{"compound": "K2TaNbO6", "space_group": "P4mm", "method": "HSE06", "magnetic moment [μB per formula unit]": 0.00}
{"compound": "C3Mo2Ta", "space_group": "P63/mmc", "method": "r2SCAN", "total spin moment per formula unit [μB]": 0.00}